Calculated properties

B8O3S6(2 0 1) surface [C2] by r2SCAN+rVV10 (remark: may be polar) -> specific surface energy 0.6 J m-2